Simulation summary

osmium germanide OsGe in P213, No. 198 | GGA-PBEsol | volume of the unit cell 116.3 Å³ | number of atoms in the cell 8
ordered AlP0.5Sb0.5 in R-3m, No. 166 | GGA-PBEsol | unit cell volume (hexagonal axes) 231.7 Å³ | number of atoms in the cell 12 | volume per atom 19.31 Å³
ZrWNb2N4 in P3m1 | HSE | conventional cell volume 85.04 Å³ | number of formula units Z 1
CsCaBr3 (cesium calcium bromide) in P63/mmc, No. 194 | DFT-LDA | cell volume 338.2 Å³ | number of formula units Z 2 | volume per atom 33.82 Å³
TaP (tantalum phosphide) in I41md, No. 109 | r²SCAN | unit cell volume (8 atoms) 126.1 Å³
PtPdGe2 in Pmn21 | HSE | unit cell volume 129.1 Å³ | number of atoms in the cell 8
Ba2Mg(BO3)2 in R-3m | r²SCAN | unit cell volume (hexagonal axes) 410.8 Å³ | number of atoms in the cell 33 | volume per atom 12.45 Å³
indium molybdenum sulfide In2MoS2 in P63/mmc, No. 194 | vdW-DF-cx | cell volume (10 atoms) 214.2 Å³
FeO11P3 in C2/c, No. 15 | r2SCAN+U | unit-cell volume (Z = 4) 802.2 Å³
calcium silver gold antimonide Ca4Ag3AuSb4 in Imm2, No. 44 | SevenNet-l3i5 (machine-learned potential) | volume of the unit cell (24 atoms) 627.1 Å³ | volume per atom 26.13 Å³
Tb-Co-Ga compound TbCoGa in Pnma, No. 62 | GGA-PBE | cell volume V 213.4 Å³ | number of formula units Z 4
Be4HgSe4Te in Imm2, No. 44 | GGA-PBEsol | volume of the conventional unit cell 398.8 Å³ | number of atoms in the cell 20
scandium indium nitride ScIn3N4 in Cm, No. 8 | r²SCAN | unit cell volume 244.3 Å³ | number of formula units Z 2
nickel aluminum arsenide NiAlAs in F-43m, No. 216 | HSE | unit cell volume 175.7 Å³ | number of formula units Z 4
B4N3P in P3m1 | r2SCAN+rVV10 (remark: doubtful: the cell may not be fully relaxed) | unit cell volume (16 atoms) 183.0 Å³
gadolinium cobalt tin germanide GdCo4Sn4Ge2 in Fmm2, No. 42 | PBE+U | cell volume 789.4 Å³ | number of formula units Z 4
InTe in Pm-3m | PW91 | cell volume (Z = 1) 58.11 Å³
ordered Mo0.5W0.5S2 in P-6m2, No. 187 | GFN1-xTB (tight binding) (remark: doubtful: it relaxed to a cell whose proportions differ from the given one's by over 8%) | cell volume 103.8 Å³ | number of atoms in the cell 6 | volume per atom 17.30 Å³
Hg2AsBr in R3m | DFT-LDA | volume of the conventional unit cell (hexagonal axes) 360.0 Å³ | number of atoms in the cell 12
Sc2AsTe in R-3m | GGA-PBEsol | volume of the conventional unit cell (hexagonal axes) 264.9 Å³ | number of formula units Z 3
Sc-Ni-Zn compound Sc3Ni2Zn in P4/mmm, No. 123 | r²SCAN | unit-cell volume 98.93 Å³ | number of atoms in the cell 6
ordered Cd0.625Mg0.375S0.875Te0.125 in Cm, No. 8 | HSE | unit cell volume 815.9 Å³ | number of atoms in the cell 32
COS (carbonyl sulfide) in R3m, No. 160 | r2SCAN+D3(BJ) | unit cell volume (hexagonal axes) 187.4 Å³ | number of formula units Z 3
cesium silver copper chloride Cs2AgCuCl6 in I4/mmm, No. 139 | HSE | unit cell volume (Z = 2) 589.8 Å³ | volume per atom 29.49 Å³